- orthorhombic Co₂Sr₂O₅ (Ima2): r2SCAN+D3 (remark: in its own antiferromagnetic order) net magnetic moment 0.00 μB/formula unit